Task: estimate the r2SCAN result for SrMg3Al8 (P3m1).
Answer: bulk modulus 61 GPa

Q: What does r2SCAN give for TiNi2Pd3 (Cmmm, orthorhombic)?
A: The bulk modulus is 189 GPa.

Q: What does r2SCAN give for V2MnSi (Ama2, orthorhombic)?
A: The bulk modulus is 150 GPa.

Task: estimate the PBEsol result for Ca2ZnNAs (P21/m).
Answer: bulk modulus 64 GPa

Q: What does r2SCAN give for MoZn3 (Pm-3m, cubic)?
A: The bulk modulus is 154 GPa.

Task: estimate the r2SCAN+rVV10 result for Zn(NO2)F3 (P6_3/m, hexagonal).
Answer: bulk modulus 31 GPa

Q: What does SevenNet-l3i5 (machine-learned potential) give for PtRhNiAl3 (P4mm, tetragonal)?
A: The bulk modulus is 183 GPa.

Task: estimate the r2SCAN result for La4SbP2Te (P2/m, monoclinic).
Answer: bulk modulus 66 GPa

Task: estimate the PBEsol result for CdAlSbSe (R3m, rhombohedral).
Answer: bulk modulus 52 GPa

Q: What does r2SCAN give for Sc2MgZn2 (P4/mbm, tetragonal)?
A: The bulk modulus is 71 GPa.

Task: estimate the SevenNet-l3i5+D3(BJ) (machine-learned potential) result for Cd2Hg2SeTe3 (P3m1, trigonal) (2/2 superlattice).
Answer: bulk modulus 39 GPa

Task: estimate the r2SCAN result for TbRuGa3 (Pm-3m, cubic).
Answer: bulk modulus 122 GPa